DFT results

Ba$_2$SbTaO$_6$ [Fm-3m, No. 225]; PW91; unit-cell volume (Z = 4): 637.4 Å³
GaAl$_3$P$_3$As [Pm, No. 6]; GFN1-xTB (tight binding); unit-cell volume: 173.4 Å³; number of formula units Z: 1